Simulation summary

## Sc2Ru4Al3 (P-3m1)
DFT (r2SCAN) results
energy above hull (E$_{hull}$): 35 meV/atom
crystal binding energy relative to isolated atoms: 5.53 eV per atom
DOS at E$_F$: 0.44 per eV per atom
unrenormalized Sommerfeld coefficient γ$_0$: 9.27 mJ/(mol K²)
mass per unit volume: 7.05 g/cm³

## SmCu2Sn2 (P4/nmm)
DFT (r2SCAN) results
remark: 4f levels left out
energy above hull (E$_{hull}$): 4 meV/atom
DOS at E$_F$: 0.31 per eV per atom
unrenormalized Sommerfeld coefficient γ$_0$: 3.65 mJ/(mol K²)
mass per unit volume: 8.32 g/cm³
spin-orbit-corrected formation energy per atom: -0.425 eV per atom

## tetragonal Sc$_2$ZrPd (No. 123)
DFT (r2SCAN) results
energy above hull (E$_{hull}$): 65 meV/atom
crystal binding energy relative to isolated atoms: 4.89 eV per atom
DOS at E$_F$: 0.81 per eV per atom
unrenormalized Sommerfeld coefficient γ$_0$: 7.64 mJ/(mol K²)
mass per unit volume: 5.72 g/cm³

## NaPtF6 (R-3)
DFT (r2SCAN) results
energy above hull (E$_{hull}$): 0.0 meV/atom
crystal binding energy relative to isolated atoms: 3.37 eV per atom
DOS at E$_F$: 0.33 per eV per atom
unrenormalized Sommerfeld coefficient γ$_0$: 6.24 mJ/(mol K²)
mass per unit volume: 4.84 g/cm³
spin-orbit-corrected formation energy per atom: -1.912 eV per atom

## cubic Rh$_{12}$GaB$_6$ (No. 204)
DFT (r2SCAN) results
energy above hull (E$_{hull}$): 33 meV/atom
crystal binding energy relative to isolated atoms: 5.88 eV per atom
DOS at E$_F$: 0.66 per eV per atom
unrenormalized Sommerfeld coefficient γ$_0$: 29.4 mJ/(mol K²)
mass per unit volume: 10.44 g/cm³

## orthorhombic Ni$_8$Al$_2$P (No. 71)
DFT (r2SCAN) results
energy above hull (E$_{hull}$): 92 meV/atom
crystal binding energy relative to isolated atoms: 4.75 eV per atom
DOS at E$_F$: 0.53 per eV per atom
unrenormalized Sommerfeld coefficient γ$_0$: 13.8 mJ/(mol K²)
mass per unit volume: 7.48 g/cm³

## tetragonal SrPt$_4$B$_4$ (No. 87)
DFT (r2SCAN) results
energy above hull (E$_{hull}$): 85 meV/atom
crystal binding energy relative to isolated atoms: 5.94 eV per atom
DOS at E$_F$: 0.21 per eV per atom
unrenormalized Sommerfeld coefficient γ$_0$: 4.41 mJ/(mol K²)
mass per unit volume: 12.17 g/cm³
spin-orbit-corrected formation energy per atom: -0.457 eV per atom

## Zr4CuC2S (P-6m2)
DFT (r2SCAN) results
energy above hull (E$_{hull}$): 94 meV/atom
crystal binding energy relative to isolated atoms: 6.60 eV per atom
DOS at E$_F$: 0.55 per eV per atom
unrenormalized Sommerfeld coefficient γ$_0$: 10.32 mJ/(mol K²)
mass per unit volume: 6.36 g/cm³

## trigonal Ti$_2$N$_2$S (No. 164)
DFT (r2SCAN) results
energy above hull (E$_{hull}$): 54 meV/atom
crystal binding energy relative to isolated atoms: 5.97 eV per atom
DOS at E$_F$: 0.03 per eV per atom
unrenormalized Sommerfeld coefficient γ$_0$: 0.35 mJ/(mol K²)
mass per unit volume: 4.28 g/cm³

## ScFeCo (Imma)
DFT (r2SCAN) results
energy above hull (E$_{hull}$): 0.0 meV/atom
crystal binding energy relative to isolated atoms: 4.75 eV per atom
DOS at E$_F$: 0.50 per eV per atom
unrenormalized Sommerfeld coefficient γ$_0$: 3.54 mJ/(mol K²)
mass per unit volume: 6.21 g/cm³

## tetragonal HfZr$_2$Zn$_3$ (No. 123)
DFT (r2SCAN) results
energy above hull (E$_{hull}$): 10 meV/atom
crystal binding energy relative to isolated atoms: 3.99 eV per atom
DOS at E$_F$: 0.16 per eV per atom
unrenormalized Sommerfeld coefficient γ$_0$: 2.28 mJ/(mol K²)
mass per unit volume: 8.52 g/cm³
spin-orbit-corrected formation energy per atom: -0.296 eV per atom

## orthorhombic LaSc$_3$Al$_4$ (No. 51)
DFT (r2SCAN) results
energy above hull (E$_{hull}$): 72 meV/atom
crystal binding energy relative to isolated atoms: 4.20 eV per atom
DOS at E$_F$: 0.58 per eV per atom
unrenormalized Sommerfeld coefficient γ$_0$: 10.88 mJ/(mol K²)
mass per unit volume: 3.70 g/cm³